Computed values

Compound  Symmetry  Theory  Average interband dielectric loss factor ε″ over the 800–2500 nm band
Mn2MoGa  No. 123  r2SCAN meta-GGA  27